First-principles data

With DFT-r2SCAN, we obtain for Pd₃PtGe₄ (palladium platinum germanide) (space group No. 6) a palladium 4d density of states at the Fermi energy per eV per palladium atom of 0.18, a platinum 5d density of states at the Fermi energy per eV per platinum atom of 0.20, a germanium 4s density of states at the Fermi energy per eV per germanium atom of 0.078 and a germanium 4p density of states at the Fermi energy per eV per germanium atom of 0.23. With DFT-r2SCAN, we obtain for YbPuP₂O₈ (space group No. 5) an enthalpy of formation of -3.08 eV atom⁻¹. With r²SCAN shifted to the HSE06 gap, we obtain for ordered K₁.₅Li₀.₅CdH₄ (space group No. 164) a n(0) of 1.78, an optical permittivity ε_opt of 3.15, a n at 589 nm of 1.83, a long-wavelength refractive-index anisotropy of 0.002, a birefringence at 589 nm of 0.000 and an Abbe no. of 22. Calculations on GaCs₂H₃P₄O₁₄ (space group No. 14) with DFT-r2SCAN (remark: has imaginary modes) yield a minimum phonon frequency (negative if imaginary) of -424 1/cm, a maximum phonon frequency of 2863 1/cm and a highest Γ-point LO phonon wavenumber of 2863 1/cm. With DFT-HSE06, we obtain for a (001) slab of RbSb (rubidium antimonide) (space group No. 19) (12.7 Å thick) a computed VBM–CBM gap of 1.31 eV. As measured, bulk RbSb (P212121) has a band gap of 0.88 eV. Calculations on allabogdanite (diiron phosphide) with DFT-r2SCAN yield a D(EF) of 0.23 per eV per atom. With r²SCAN+U, we obtain for SrCr2(SeO3)4 (space group P2/m) a maximum local spin magnetic moment μ_spin within a sphere of 2.43 Bohr magnetons. Calculations on Li₂CoSn₃O₈ (lithium cobalt tin oxide) (space group No. 166) with r²SCAN+U yield an electron band mass of 0.39 m_e. With DFT-r2SCAN, we obtain for AuInGa (space group F-43m) a D(EF) of 0.30 per eV per atom. With DFT-r2SCAN, we obtain for Na2BiCrSe4 (space group P2/m) a Cr quadrupolar coupling constant CQ (absolute value) of 2.80 MHz and a maximum chromium nuclear quadrupole resonance (NQR) frequency of 1.60 MHz. With rev-vdW-DF2, we obtain for nitronium nitrate (nitric anhydride) an electron band mass of 8.12 m_e. With r²SCAN with independent particles and HSE06's gap, where absorption reaches 1 per μm, we obtain for Cd₂GeTe₄ (space group No. 82) a photon energy at α = 1 × 10⁴ cm⁻¹ of 1.45 eV. Calculations on orthorhombic osmium(VI) fluoride with r²SCAN+rVV10 yield an energy above hull (E_hull) of 0.0 meV atom⁻¹, a cohesive energy of 3.90 eV atom⁻¹, a ρ_calc of 5.48 g/cm^3, a formation enthalpy with spin-orbit coupling of -1.923 eV atom⁻¹ and a cohesive energy per atom with spin-orbit coupling (SOC) of 3.86 eV atom⁻¹. Experimentally, OsF6 (Pnma) has a density of 5.1 g/cm³ (orthorhombic). Calculations on potassium manganese(II) phosphate (KMnPO₄) (space group No. 2) with r²SCAN+U yield a ρ_calc of 2.99 g/cm^3 and an energy relative to competing phases of -29 meV atom⁻¹. In the lab, KMnPO4 (phase not stated) shows a density of 3.2 g/cm³ (single crystal, 293 K). Calculations on a two-dimensional crystal of ordered GeS₀.₅Se₀.₅ (space group No. 26) (2L) with DFT (LDA) (remark: doubtful) yield a conduction band minimum below the vacuum level of 3.81 eV. Calculations on Ca₂Ag intermetallic (space group No. 12) with DFT-r2SCAN yield an unscreened Drude plasma energy of 4.06 eV, a lowest unscreened intraband plasma energy over electric-field directions of 3.70 eV, a lowest plasmon energy of 4.06 eV, a width of the transparency window above the plasmon of 0.00 eV, a plasmonic quality factor −ε1/ε2 at 633 nm of 1.9 and a total solar absorptance of an opaque surface of 24 %.